body-centered cubic elemental tantalum
functional: HSE06
unit cell volume: 36.12 Å³
number of atoms in the cell: 2
volume per atom: 18.06 Å³

B2 Tm1 V1 (space group P63/mmc)
functional: PBE
unit cell volume: 109.0 Å³
number of formula units Z: 2
volume per atom: 13.63 Å³

Co1 La1 Mn1 P2 (space group F222)
functional: PBEsol
unit cell volume: 927.9 Å³
number of atoms in the cell: 60

MoReSn2Te8 (space group P3m1)
functional: rev-vdW-DF2
unit cell volume (Z = 1): 337.3 Å³